Computed values

cubic zinc telluride (space group F-43m), tantalum hopping between interstitial positions, zinc-blende, singly positive, unpaired electrons: 2 | DFT (r2SCAN) (remark: The search reached its limit of time before it had tried every likely hop, so a lower path is likelier than usual) | 3D migration barrier 1.34 eV
tetragonal germanium(IV) sulfide (space group I-42d), temperature: 300 | r2SCAN+rVV10 | maximum directional lattice thermal conductivity at room temperature from the Boltzmann transport equation with r2SCAN 9.38 W/m-K | isotopically pure average lattice thermal conductivity at room temperature (r2SCAN, BTE) 7.36 W/m-K | τ<sub>4ph</sub>⁻¹/τ<sub>tot</sub>⁻¹ for heat-carrying modes (r2SCAN-BTE, T = 300 K) 10.0 % | MFP below which phonons contribute 50% of κ<sub>lat</sub> at room temperature (r²SCAN, BTE) 37.0 nm | lattice contribution to the thermal conductivity along a at room temperature (Boltzmann transport, r2SCAN functional) 6.01 W/m-K | lattice contribution to the thermal conductivity along b at room temperature (Boltzmann transport, r2SCAN meta-GGA) 6.01 W/m-K
orthorhombic Lu1 Mg5 Pd3 Zn3 (space group Imm2) | DFT (PBEsol) | mean density of states in a window of roughly ±0.4 eV centred on E<sub>F</sub> 0.376 states/eV per atom
tetragonal dimanganese arsenide (space group P4/nmm), +3% axial strain along [100] at fixed cross-section | DFT (PBEsol) | mean density of states in a window of roughly ±0.2 eV centred on E<sub>F</sub> 0.551 states/eV per atom | spin polarization ratio near the Fermi energy -38.47 % | highest spin moment of any atom 2.985 μB | ΔE vs. the undeformed cell 6.340 meV per atom | uniaxial stress (tension positive) 5.164 GPa [measured: unstrained Mn2As (P4/nmm): ordered moment = 3.7 μB (for Mn, site I, neutron diffraction)]
hexagonal Cu1 Pd1 Sb2 Sr2 (space group P-6m2) | r2SCAN+rVV10 | average volume per atom 26.4 A^3/atom
Ba2HoSbO6 (space group Fm-3m), holes | r2SCAN with spin–orbit coupling | S at carrier concentration 1e+18 cm⁻³ and T = 600 K 817 uV/K | S at carrier concentration 1e+19 cm⁻³ and T = 600 K 618 uV/K | S at carrier concentration 1e+20 cm⁻³ and T = 600 K 420 uV/K | S at carrier concentration 1e+21 cm⁻³ and T = 600 K 223 uV/K
tetragonal Np3 Rb4 S10 (space group I4/mmm) | r2SCAN+rVV10 | J<sub>s</sub> 0.12 T | spin polarization at E<sub>F</sub> 100 %
hexagonal Bi2 P1 Zr6 (space group P-62m) | DFT (r2SCAN) | total magnetic moment per atom 0.00 Bohr magnetons per atom
cuprite (dicopper oxide), chlorine–chlorine defect pair (Cl<sub>O</sub>–Cl<sub>O</sub>) | hybrid DFT (HSE06) | ε(2−/−) − E<sub>v</sub> 1.83 eV | E<sub>c</sub> − ε(2−/−) 0.20 eV
monoclinic Cl3 Nb1 Se1 (space group P2/c), holes | HSE06 with spin–orbit coupling | (PF/τ)_max (300 K) 4.7 ×10¹⁰ W/(m K² s) | (PF/τ)_max (600 K) 8.0 ×10¹⁰ W/(m K² s) | (PF/τ)_max (900 K) 8.1 ×10¹⁰ W/(m K² s)
monoclinic As2 Na1 O7 Sc1 (space group C2) | DFT (r2SCAN) | percent expansion of the a axis for 1% volume expansion 0.35 | percent change in lattice parameter b per 1% change in volume 0.41 | percentage change in lattice constant c for a volume change of 1% 0.26
rhombohedral Cs3 I8 K3 Pb1 (space group R-3m) | r2SCAN+rVV10 | lead 6p occupation number per atom 1.6 | iodine 5p occupation number per atom 5.6 | DOS-weighted average of E − E<sub>VBM</sub> over occupied I 5p states -0.85 eV
SrBiCoRuO6 (space group Pc) | r2SCAN+U | ruthenium electric field gradient (V<sub>zz</sub>) -1.02 ×10²¹ V/m² | EFG asymmetry parameter η at the Ru site 0.77 | abs(C<sub>Q</sub>) for Ru 11.4 MHz | highest NQR transition frequency for Ru 3.12 MHz
orthorhombic Ca2 Ge1 Rh2 (space group Fdd2) | DFT (r2SCAN) | elastic shear modulus 27.4 GPa | modulus of elasticity in tension 73.0 GPa | Poisson coefficient 0.33 | calculated density 5.70 g/cc | hydrostatic bulk modulus 72.5 GPa | universal anisotropy index A^U 0.10
orthorhombic barium phosphinate (space group Ccce), CB electrons | HSE06 with spin–orbit coupling | S at carrier concentration 1e+18 cm⁻³ and T = 300 K -460 uV/K | S at carrier concentration 1e+19 cm⁻³ and T = 300 K -266 uV/K | S at carrier concentration 1e+20 cm⁻³ and T = 300 K -102 uV/K | S at carrier concentration 1e+21 cm⁻³ and T = 300 K -39 uV/K
orthorhombic Cl2 O4 Rb5 Sb1 (space group Amm2) | r2SCAN+rVV10 | electron effective mass along the b axis 0.51 m₀ | effective electron mass in the c direction 0.55 m₀ | electron effective mass m<sub>e</sub>* along the a direction 0.62 m₀